Calculations on Sc$_4$CuZn$_2$Al (space group R$\bar{3}$m) with r2SCAN yield a field gradient's asymmetry (Al) of 0.00, a quadrupole coupling size (Al) of 1.48 MHz and a highest NQR line (Al) of 0.444 MHz.
Calculations on Mg2Si (space group Fm-3m) (+1.5% shear strain between [001] and [110]) with PBEsol yield an energy relative to the unstrained cell of 0.687 meV/atom and a shear stress of 0.694 GPa.
Calculations on a-Ti$_{0.8}$Ga$_{0.2}$O$_{1.63}$N$_{0.18}$/GaN with r2SCAN with hybrid band edges (remark: a learned potential made the glass) yield a hole barrier of 0.572 eV.
With r2SCAN, we obtain for VWRh$_2$ (space group P4/mmm) a colour CIELAB (L*) of 85, a colour CIELAB (a*) of -2, a colour CIELAB (b*) of 4 and a colour CIELAB (C*) of 5.